Simulation summary

Calculations on SrZnOSe (space group R3m) with r²SCAN+rVV10 yield a density of 5.01 g/cm³ and a cohesive energy of 4.31 eV/atom.
Calculations on NaScO2 (space group C2/c) with HSE06 yield a calculated least direct gap of 5.64 eV.
Calculations on CrRh (space group P4/mmm) with PBE yield a formation energy of -0.1 eV/atom.
Calculations on TaBe3 (space group R-3m) with PBE yield a calculated band gap of 0.0 eV.